{"compound": "hexagonal ordered InGa0.5Al0.5O3", "space_group": "#187", "method": "DFT (PBEsol)", "unit cell volume [Å³]": 112.1, "number of atoms in the cell": 10, "volume per atom [Å³]": 11.21}